Compound  Symmetry  System  Method  Volume [Å³ per atom]
YCu2Al3  P6/mmm  -  DFT (r2SCAN)  16.4
monoclinic BiSb5SeTe8  Cm  -  PET-MAD-S 1.6+D3(BJ) (machine-learned potential)  32.7
AlB2-type NbB2  P6/mmm  -  MS2  9.1
tetragonal Al2CuGaLa  I4mm  +3% biaxial strain parallel to (001)  DFT (r2SCAN)  19.9
AgCuAu2Sn2  Cmme  -  DFT (r2SCAN)  19.3
EuThSi2O7  C2  -  DFT (r2SCAN)  14.5
orthorhombic NiO4VZn  C2221  -  r²SCAN+U  10.4
orthorhombic AsKLa  Imm2  under 6 GPa  PET-MAD-S 1.6 (machine-learned potential)  27.1
tetragonal AuMg2Rh  P4/mmm  -  optB88-vdW  16.4
Pb3S4  Pbam  -  DFT (r2SCAN)  27.1
trigonal Al2Pt9Sn  P-3m1  -  HISS  15.0
monoclinic Cd3Hg2Se2Te3  Cm  +0.8% biaxial strain parallel to (001)  MACE-MPA-0 (machine-learned potential)  34.8